Calculated properties

With r2SCAN, we obtain for Zn2AgMg in Pmmn a cell volume V (Z = 2) of 128.1 Å³.
With PET-OMat-S (machine-learned potential), we obtain for Al3CoAg2Mo2 in P4mm a volume of the unit cell (8 atoms) of 122.3 Å³ and a volume per atom of 15.28 Å³.
Calculations on AlBaSi in P6_3/mmc with r2SCAN+rVV10 yield a unit cell volume of 165.1 Å³ and a number of formula units Z of 2.
With MACE-MPA-0 (machine-learned potential), we obtain for RuCaO2S in P4/mmm a cell volume V (5 atoms) of 78.67 Å³.
Calculations on CdMgSe2 in P4/mmm with r2SCAN yield a volume of the conventional unit cell of 87.66 Å³ and a number of formula units Z of 1.
Calculations on TaAgAl in Imma with r2SCAN+D3(BJ) yield a cell volume V of 192.1 Å³ and a number of atoms in the cell of 12.
Calculations on MgZn2Hg3S5Se in Cm with PET-OMAD-S (machine-learned potential) yield a conventional cell volume (Z = 2) of 555.8 Å³ and a volume per atom of 23.16 Å³.
Calculations on Ti2Ca2O5Br2 in I4/mmm with r2SCAN+rVV10 yield a cell volume V (22 atoms) of 367.4 Å³ and a volume per atom of 16.70 Å³.